We ran DFT-r2SCAN on ZrTa2Ru [Immm] and found that its L* value is 82, its color coordinate a* is 1, its b* is 0.00 and its chroma C* is 1.